We ran hybrid DFT (HSE06) on InO(NO3) in P2/c and found that its assured density-of-states mass of the electrons in HSE06 is 0.67 mₑ, its least vertical distance from the electrons' band to the next, near its edge, in HSE06, up to 5 eV is 1.70 eV and its limited density-of-states mass of the electrons in HSE06 is 0.62 mₑ.